Computed values

silver monoiodide (P6_3cm) was studied in r2SCAN+rVV10, where its compression modulus equals 20 GPa. In the lab, AgI (β, P63mc) shows a bulk modulus of 24 GPa. Within G0W0 with the Bethe-Salpeter equation (from r2SCAN), strontium thiocyanate (C2/c) is found to have a calculated optical bandgap at the G0W0/BSE level of 4.82 eV, an energy of the lowest-lying direct excitonic state at the G₀W₀+BSE level of 4.90 eV and a calculated excitonic binding energy entering the optical bandgap of 1.77 eV. AgGaBr4 (P-42c) was studied in HSE06+D3, where its net magnetic moment μ equals 0.00 Bohr magnetons per atom. TiTaC2 (P4/mmm) was studied in PBEsol, where its V/N equals 10.5 Å³/atom.